Calculated properties

[PBE+D3(BJ)] platinum disulfide (PtS2) in P-3m1, two-dimensional structure, 4 monolayers: energy of cleavage = 0.61 J m⁻²
[PBE+D3(BJ)] BiSbTe3 in R3m, two-dimensional structure, 3 monolayers: energy of cleavage = 0.47 J m⁻²
[PBE+D3(BJ)] Zn2PBr in R3m, two-dimensional structure, 4 monolayers: energy of cleavage = 0.32 J m⁻²
[PBE+D3(BJ)] WNbS2Se2 in Cm, two-dimensional structure, 1 monolayer: energy of cleavage = 0.64 J m⁻²